HSE06 hybrid DFT gives HNiOCl (space group P6$_3$mc, hexagonal) (remark: another spin order may be lower) a total magnetic moment of 2.0 μB per formula unit. sX-LDA predicts that HfTiBr$_6$ (space group Fm-3m, cubic) (remark: not the ground state) has a total magnetic moment of 2.0 μB per formula unit. rev-vdW-DF2 gives MgAgAs-type ScAuSn a total magnetic moment of 0.00 μB per formula unit. r2SCAN+rVV10 predicts that Li$_2$MgAs$_2$ (space group C2/m, monoclinic) has a total magnetic moment of 0.00 μB per formula unit.